First-principles data

## Si3GeSn2 (space group I-4m2), +3% biaxial strain in the (001) plane, other dimensions held
LDA results
strain energy: 20.47 meV per atom
avg. in-plane stress (+ = tension): 4.067 GPa